Simulation summary

Within DFT-r2SCAN, the (110) surface of LaAgIn2 [Cmcm] (ending in La over Ag) is found to have a Δz of surface La (positive away from the slab center) of -0.26 Å. Within DFT-r2SCAN, the (1 0 0) surface of Sr₃Pt₄Si₂ [C2/m, monoclinic] (terminated by a half-occupied layer of Sr, with Sr and PtSi beneath) is found to have a Δz of surface Sr (positive away from the slab center) of -0.27 Å.